DFT results

(31$\bar{1}$)-oriented Hg$_{5}$Se surface in C2/m by r2SCAN+rVV10 → specific surface energy 0.44 J/m²
MoAl$_{2}$ in P6$_{2}$22 by DFT (r2SCAN) → mass per unit volume 5.46 g/cm³, formation energy ΔE$_{cp}$ relative to the most competing phases 186 meV per atom, cohesive energy 4.44 eV atom⁻¹, D(E$_{F}$) 0.64 per eV per atom
Nb2Cr in I4/mmm by DFT (r2SCAN) → d(log moment)/d(log volume) 13.8, B 176 GPa
cubic gallium arsenide, complex of a gallium-on-arsenic antisite defect and a copper-for-gallium substitution (GaAs–CuGa) by hybrid DFT (HSE06) (remark: Cu_Ga–Ga_As can rearrange into a lower defect) → defect magnetic moment μ in the q = -1 state 1 μB, defect magnetic moment μ in the q = -2 state 0 μB
Y$_{2}$Pd$_{2}$In$_{3}$ in C2/m by DFT (r2SCAN) → theoretical band gap E$_{g}$ 0.00 eV
Al0.4375Ga0.5625N/GaN on GaN(10−10) by HSE06 + spin-orbit coupling (remark: this method failed a lab check: barrier for holes) → valence band offset ΔE$_{v}$ (positive if lower in GaN) -0.261 eV
(110)-oriented Hf$_{3}$ZrFe$_{4}$ surface in P4/mmm, 6.6-Å-thick slab by DFT (r2SCAN) → net spin moment 0.58 μ_B/atom
Hf$_{2}$Mn$_{2}$Al in P4/mbm by DFT (r2SCAN) → Hf-site μ$_{spin}$ magnitude (incl. SOC) 0.26 μB, Mn-site μ$_{spin}$ magnitude (incl. SOC) 3.07 μB, total spin magnetic moment with spin-orbit coupling 5.19 μB per formula unit